Calculations on Ge1 Si1 W1 in C2/m with PBEsol yield a cell volume of 170.0 Å³ and a number of formula units Z of 4.

With PBE0, we obtain for Cd2 Se3 Te1 Zn2 in C2 a cell volume of 436.1 Å³ and a number of atoms in the cell of 16.

Calculations on AgInTe2 in R3m with PBEsol yield a cell volume (hexagonal axes, Z = 3) of 397.3 Å³ and a volume per atom of 33.11 Å³.

Calculations on Be1 C1 Hf1 in P6₃/mmc with r2SCAN yield a cell volume (6 atoms) of 60.00 Å³.

With r2SCAN, we obtain for Nb1 O3 Ti2 in P4/mmm a cell volume of 69.48 Å³ and a number of formula units Z of 1.

With HSE06+D3(BJ), we obtain for Ge1 S6 Sn2 in R3̄ a cell volume (hexagonal axes, 27 atoms) of 559.7 Å³ and a volume per atom of 20.73 Å³.

Calculations on Ir1 O8 Ru3 in Immm with r2SCAN yield a cell volume of 252.0 Å³ and a number of formula units Z of 2.

With r2SCAN, we obtain for BaSi6ON8 in Pnnm a cell volume (32 atoms) of 382.7 Å³.

With MACE-MPA-0 (machine-learned potential), we obtain for In2 La1 O6 Sb1 in R32 a cell volume (hexagonal axes, Z = 3) of 426.2 Å³.

Calculations on ScZrV2O6 in R3 with r2SCAN yield a cell volume (hexagonal axes) of 339.3 Å³ and a number of formula units Z of 3.

With r2SCAN, we obtain for Rh2MnIn in Fm-3m a cell volume of 244.3 Å³ and a number of atoms in the cell of 16.

With r2SCAN, we obtain for Be3 Mn12 Nb8 Zn1 in P2/m a cell volume of 334.8 Å³ and a number of formula units Z of 1.

With PET-OMat-S (machine-learned potential), we obtain for Mg1 Mo3 in Pm3̄n a cell volume of 127.5 Å³, a number of atoms in the cell of 8 and a volume per atom of 15.93 Å³.

Calculations on Cs2CrO4 in Cmcm with r2SCAN yield a cell volume (28 atoms) of 640.6 Å³ and a volume per atom of 22.88 Å³.

With r2SCAN+rVV10, we obtain for BaHfSe3 in Pnma a cell volume (20 atoms) of 552.4 Å³.

Calculations on C1 Ca1 Sc2 Sn1 in P4/mmm with PET-OMAD-S (machine-learned potential) yield a cell volume of 98.92 Å³ and a number of formula units Z of 1.

Calculations on NaBa6In2O6 in I4/mmm with r2SCAN yield a cell volume (30 atoms) of 679.8 Å³.

With r2SCAN, we obtain for BaAgZn6 in P4/mmm a cell volume (Z = 1) of 164.3 Å³.

Calculations on Au2 Cu1 In3 in P3̄m1 with SevenNet-l3i5 (machine-learned potential) yield a cell volume of 264.3 Å³ and a number of atoms in the cell of 12.

Calculations on Ge7 Rh12 Y2 in P6̄ with r2SCAN yield a cell volume of 327.0 Å³ and a number of atoms in the cell of 21.

With PET-OMAD-S (machine-learned potential), we obtain for Ba2 Ni1 O6 Pd1 in P3m1 (remark: doubtful) a cell volume of 138.4 Å³ and a number of formula units Z of 1.

With PBEsol, we obtain for Cl3 H1 Na4 in Pm3̄m a cell volume of 166.7 Å³, a number of formula units Z of 1 and a volume per atom of 20.83 Å³.

Calculations on ordered Sn₀.₂₅Ge₀.₅Si₀.₂₅ in I2₁2₁2₁ with PBEsol yield a cell volume of 395.5 Å³ and a number of atoms in the cell of 16.

Calculations on BaCaSn2O6 in I-42m with MACE-MPA-0+D3(BJ) (machine-learned potential) yield a cell volume of 271.0 Å³ and a number of atoms in the cell of 20.

Calculations on Ba1 Gd2 O10 Si3 in P2₁/m with r2SCAN yield a cell volume of 444.5 Å³, a number of atoms in the cell of 32 and a volume per atom of 13.89 Å³.

Calculations on Mn6AlIn in Pm-3 with PBE yield a cell volume of 99.77 Å³, a number of formula units Z of 1 and a volume per atom of 12.47 Å³.

With r2SCAN+rVV10, we obtain for Br12 F11 Mo1 N25 Ti23 in Pmm2 a cell volume of 1161 Å³ and a number of formula units Z of 1.

Calculations on TlAsF6 in R-3m with PBEsol yield a cell volume (hexagonal axes) of 381.0 Å³, a number of formula units Z of 3 and a volume per atom of 15.87 Å³.

Calculations on Al1 Cu1 W1 in Fmmm with HSEsol yield a cell volume of 336.0 Å³, a number of atoms in the cell of 24 and a volume per atom of 14.00 Å³.

With r2SCAN+rVV10, we obtain for F5 K1 Ni1 V1 in C2/m a cell volume of 404.5 Å³, a number of atoms in the cell of 32 and a volume per atom of 12.64 Å³.

With r2SCAN, we obtain for Al2 Nb2 Ta1 in P4/mbm a cell volume (10 atoms) of 169.7 Å³ and a volume per atom of 16.97 Å³.

Calculations on As3 Ga2 N3 Sb4 in Pmm2 with HSE06 yield a cell volume (Z = 1) of 239.4 Å³.